Simulation summary

Calculations on Pb$_{4}$SSe$_{3}$ [#25] with rev-vdW-DF2 yield a volume of the unit cell of 229.3 Å³ and a number of formula units Z of 1.
Calculations on RaMgPH [#156] with HSE yield a unit-cell volume of 90.27 Å³ and a number of atoms in the cell of 4.
With r²SCAN, we obtain for Cs$_{2}$AgAuTe$_{2}$ [#187] a volume of the unit cell (Z = 1) of 224.0 Å³.
Calculations on HgBeS$_{2}$ [#122] with HSE06+D3 yield a cell volume (Z = 4) of 293.8 Å³.
With r2SCAN+D4, we obtain for wurtzite CdTe [P63mc] a volume of the conventional unit cell of 139.3 Å³, a number of atoms in the cell of 4 and a volume per atom of 34.82 Å³.
With DFT-LDA, we obtain for RbNaPH [#156] a unit cell volume of 90.01 Å³ and a number of formula units Z of 1.
Calculations on TaPt$_{6}$Sn [#123] with GGA-PBEsol yield a unit cell volume (Z = 1) of 126.4 Å³.
With HSE, we obtain for BeZnSi$_{2}$As$_{4}$ [#82] a unit-cell volume of 323.7 Å³ and a number of atoms in the cell of 16.
With HSE12s, we obtain for TaNbAu3 [Cmcm] a volume of the conventional unit cell (20 atoms) of 347.0 Å³.
With SevenNet-0 (machine-learned potential), we obtain for HgCd$_{7}$S$_{6}$Te$_{2}$ [#156] a volume of the conventional unit cell of 458.5 Å³, a number of atoms in the cell of 16 and a volume per atom of 28.66 Å³.
Calculations on Ba$_{2}$Al$_{3}$InO$_{8}$ [#143] with OFR2 yield a cell volume of 219.5 Å³ and a number of formula units Z of 1.
Calculations on Rb2KCdBr5 [I4/mcm] with r2SCAN+rVV10 yield a unit cell volume (Z = 4) of 1238 Å³.